β-Al0.25In0.25Ga1.5O3/β-Al0.5In0.25Ga1.25O3 on β-Ga2O3(−201) was studied in a dielectric-dependent hybrid+SOC (remark: this method failed a lab check: barrier for holes), where its ΔEv (β-Al0.25In0.25Ga1.5O3 relative to β-Al0.5In0.25Ga1.25O3) equals -0.0289 eV.
S(N) in C1 Mg1 N2 in P6_3/mmc was studied in DFT-HSE06, where its triple acceptor level (-2/-3) above Ev equals 4.79 eV and its triple acceptor level (-2/-3) below Ec equals 0.18 eV.
Ca1 Co1 F4 in Cmmm was studied in r2SCAN+U, where its distance to the convex hull equals 61 meV atom⁻¹ and its crystallographic density Dx equals 3.54 g/cc.
Within r2SCAN shifted to the HSE06 gap, Cu3ZnV4O14 in P1 is found to have a refractive index for 589 nm light polarised at an angle of 46° to the a-axis of 1.96, a refractive index at 589 nm for light polarized at 44° to b of 2.19 and a refractive index n for 589 nm light polarised at 32° to the c axis of 2.20.
Within r2SCAN+rVV10, In1 S6 Sb3 in P2_1/m is found to have a V/N of 27.7 A^3/atom.
Within DFT-r2SCAN, Ga2 Mg3 Si2 in Immm is found to have a magnetization M of 0.00 μ_B/atom.
Within DFT-PBEsol, TaV3In2C2 in P3m1 is found to have an incompressibility of 173 GPa.
Within r2SCAN+U, Fe2 O7 Sc2 in Fd-3m is found to have an electronic density of states at the Fermi level N(EF) of 0.17 per eV per atom.